r2SCAN meta-GGA run on tetragonal MgGaAlO4 [P4_122, #91] finished: formation energy per atom = -2.84 eV/atom
HSE06 hybrid DFT run on Sr14Sn3As12 [R3] finished: high-frequency dielectric constant = 9.19, RI = 3.03, linear birefringence = 0.032, reflectance R (hν < Eg) = 0.254, optical polarizability = 149 Å³ per formula unit
r2SCAN meta-GGA run on monoclinic Fr2TeO2F4 [C2/m, #12] finished: convex hull distance ΔE_hull = 0.0 meV per atom, calculated density = 6.12 g/cm3, ΔEf with SOC = -2.207 eV/atom
r2SCAN+rVV10 run on CaHg3Te4 [P-43m] finished: total magnetic moment per atom = 0.00 Bohr magnetons per atom
DFT (PBEsol) run on cubic CuGaC4N4 [P-43m, #215], uniaxial strain ε = -0.75% along [111] finished: ε(0) = 3.4
r2SCAN meta-GGA run on RbKGeI4 [I4mm] finished: r²SCAN bandgap excluding SOC = 0.95 eV
r2SCAN meta-GGA run on η-Hf3N2 [R-3m] finished: hyperbolic spectral bandwidth Δ(ħω) = 0.00 eV, absorptive part ε2 of the interband dielectric function averaged from 800 to 2500 nm = 28
PBE0 run on corundum-type In2O3 [R-3c] finished: high-frequency dielectric constant = 4.14, min. optical phonon freq. (Γ point) = 128 cm^-1, top of the phonon spectrum at Γ with the LO–TO correction applied = 623 cm^-1 [experimental value: In2O3 (bixbyite, Ia-3): electronic permittivity = 4.6]
r2SCAN meta-GGA run on cubic NaPd3O4 [Pm-3n, #223] finished: first-neighbor distance r(Pd–O) = 2.00 Å, first-neighbor distance r(Na–O) = 2.45 Å
r2SCAN meta-GGA run on Tb3MnB7 [Cmcm] finished: distance between nearest boron atoms = 1.72 Å, first-neighbor distance r(Mn–B) = 2.27 Å, first-neighbor distance r(Tb–B) = 2.63 Å
r2SCAN meta-GGA run on KBS2 [R-3c] finished: me* in the ab plane = 2.8 m_e, me*[001] = 4.1 m_e
r2SCAN meta-GGA run on V3Si2O8 [Cmce] finished: shear modulus = 100 GPa, modulus of elasticity = 255 GPa
DFT (PBEsol) run on monoclinic CaMg5Se6(010) [C2/m, #12], 17.6 Å thick film finished: surface EA = 4.04 eV
r2SCAN+rVV10 run on Rh(001) on ZrO2(001) (baddeleyite structure) (remark: this method failed a lab check: a work of adhesion's change between two substrates) finished: interface separation energy = 1.78 J/m^2, Wad (capped at 2γ_metal) = 1.78 J/m^2, contact angle θ = 115 degrees
r2SCAN meta-GGA run on Sr3RhC4 [C2/m] finished: CIE L* = 60, a* (CIELAB colour) = -3, colour coordinate b* = 0.00, CIELAB chroma = 3
r2SCAN meta-GGA run on cubic YTiCo4 [F-43m, #216] finished: site-projected magnetic moment of Y = -0.27 μ_B, site-projected magnetic moment of Ti = -1.11 μ_B, site-projected magnetic moment of Co = 1.52 μ_B
r2SCAN+rVV10 run on monoclinic CuOF2 [C2/m, #12] finished: convex hull distance ΔE_hull = 63 meV per atom, cohesion energy = 3.53 eV/atom, calculated density = 3.92 g/cm3
r2SCAN meta-GGA run on monoclinic FeAsTe [P2_1, #4] finished: convex hull distance ΔE_hull = 78 meV per atom, cohesion energy = 3.31 eV/atom, calculated density = 7.95 g/cm3, ΔEf with SOC = -0.033 eV/atom [experimental value: FeAsTe (arsenopyrite type, P21/c): density = 7.98 g/cm³ (298 K, X-ray density)]
HSE06 hybrid DFT run on SrFeSn(PO4)3 [R-3] finished: calculated bandgap = 4.30 eV
r2SCAN meta-GGA run on tetragonal SnGeSe [P4/nmm, #129] finished: formation energy per atom = 0.03 eV/atom
r2SCAN meta-GGA run on tetragonal Mg3In2Sn [P4/mmm, #123] finished: imaginary dielectric function ε2 (interband only) at 0.5 eV = 49, imaginary dielectric function ε2 (interband only) at 0.75 eV = 24, imaginary dielectric function ε2 (interband only) at 1 eV = 28, imaginary dielectric function ε2 (interband only) at 1.25 eV = 23, imaginary dielectric function ε2 (interband only) at 1.5 eV = 11, imaginary dielectric function ε2 (interband only) at 2 eV = 38
r2SCAN + SOC run on pyrochlore silver antimonate, mobile holes (h⁺) (remark: The undoped crystal's own electrons and holes change the coefficient by 10 μV/K or more up to 10¹⁸ per cm³ at 600 K and up to 10¹⁹ at 900 K, and the second set's often at heavier doping and lower temperature too. Those values, of which some even have their sign reversed, hang on the gap, and on giving electrons and holes the same relaxation time. r2SCAN usually makes a gap too narrow. HSE06 gives these bands a gap of 2.00 eV; The holes are so heavy that they may hop rather than move in bands, which the calculation assumes) finished: thermoelectric power (TEP) at 600 K with doping of 1e+18 per cubic centimetre = 758 μV K⁻¹, thermoelectric power (TEP) at 600 K with doping of 1e+19 per cubic centimetre = 658 μV K⁻¹, thermoelectric power (TEP) at 600 K with doping of 1e+20 per cubic centimetre = 461 μV K⁻¹, thermoelectric power (TEP) at 600 K with doping of 1e+21 per cubic centimetre = 268 μV K⁻¹
r2SCAN meta-GGA run on cubic TaVWRu [F-43m, #216] finished: elastic constant C11 = 487 GPa, elastic constant C12 = 152 GPa, elastic constant C44 = 100 GPa
r2SCAN meta-GGA run on Sc6AsS5 [C2/m] finished: maximum ρλ over the transport axes = 12.7 ×10⁻¹⁶ Ω m²